First-principles data

| Formula | Space group | Case | experimental value | Functional | Remark | Result |
|---|---|---|---|---|---|---|
| Sr2OsH6 | Fm-3m | - | - | r2SCAN | - | elastic stiffness C11 110 GPa; elastic stiffness C12 26.5 GPa; elastic stiffness C44 30.2 GPa |
| La12Ni6Te | Im-3 | - | - | r2SCAN | - | shortest Ni–Ni bond length 2.55 Å; La–Ni nearest-neighbor distance 2.74 Å; La–Te nearest-neighbor distance 3.75 Å |
| VOF | Ama2 | - | - | r2SCAN+U | - | switching energy barrier ΔE (upper limit) 424 meV atom⁻¹ |
| Sr2TaIr4Ge3 | P-4m2 | - | - | r2SCAN | - | small-sphere absorption in water over the 400–700 nm range 14 μm²/μm³; small-sphere absorption in water over the 700–1350 nm range 5.1 μm²/μm³ |
| CaMg2F6 | C2/m | - | CaMg2F6 (phase not stated): refractive index = 1.405 (at 589 nm, least principal value) | r2SCAN shifted to the HSE06 gap | - | refractive index extrapolated to infinite wavelength 1.37; ε_inf 1.89; index of refraction at 589 nm 1.38; birefringence in the long-wavelength limit 0.012; Δn at 589 nm 0.012; νd 110 |
| CdHgMg4S6 | P3m1 | - | - | PET-OMat-S (machine-learned potential) | - | B0 53 GPa |
| γ2-Mn5Al8 | - | at 300 K | - | r2SCAN | - | frequency at 50% cumulative lattice thermal conductivity 62 cm^-1; frequency at 90% cumulative lattice thermal conductivity 148 cm^-1 |
| W3VC4 | Amm2 | - | - | PBEsol | without LO-TO splitting | ω_max(Γ) 740 cm^-1 |
| yttrium aluminum garnet (Y3Al5O12) | - | Cr-on-Al substitution, site 16a at 0 0 0 | - | r2SCAN with HSE06 band edges | - | (-/0) thermodynamic transition level above the valence band edge 6.09 eV; (-/0) thermodynamic transition level below the conduction band edge 0.16 eV |
| MnRhSb6 | C2/m | - | - | r2SCAN+rVV10 | - | elastic stiffness C11 129 GPa; elastic stiffness C12 32.8 GPa; elastic stiffness C13 44.3 GPa; elastic stiffness C22 147 GPa; elastic stiffness C23 28.6 GPa; elastic stiffness C33 119 GPa |
| ordered LaGe1.5Si0.5 | Pmm2 | - | - | r2SCAN | - | ε′(633 nm) -4.5; imaginary part of the dielectric function at 633 nm 15 |
| Ac(OH)2Br | P21/m | - | - | r2SCAN | - | effective mass of holes at 8° to the a-axis 1.7 mₑ; hole effective mass along [010] 1.7 mₑ; hole effective mass at 8° from the c* axis 2.7 mₑ |
| Zr6ON2 (0 1 0) | Pnnm | 3 Zr termination above ON2 | - | r2SCAN | - | WF 3.30 eV |
| Fe5Co3PdNi (1 1 0) | P4mm | 7.6 Å film | - | HSE06 | - | theoretical band gap Eg 0.00 eV |
| LaCoAl5 | P4/mmm | - | - | r2SCAN | - | avg. Im ε_inter for λ from 800 to 2500 nm 23 |
| TmPS | Pnma | - | - | r2SCAN | - | electron mass parallel to the a-axis 0.11 mₑ; conduction-band effective mass along b 0.40 mₑ; electron m* (∥ c) 20 mₑ |